Simulation summary

formula & space group & system & functional & first phononic band gap edge ratio from a machine-learned interatomic potential (upper/lower, 1 when there is no gap) & ZPE (MLIP) [meV/atom] & harmonic lattice entropy at 298 K from ML force field phonons [J/(mol K)] & MLIP-predicted mean hydrogen phonon frequency [cm-1] & single-axis rms vibrational amplitude of hydrogen at 298 K with a machine learning interatomic potential [Å] \\
\hline
GdIrH2 & Cmcm & element: H & a learned potential, harmonic, on a structure that the potential relaxed and DFT didn't & 4.94 & 124.4 & 86.8 & 1225 & 0.138 \\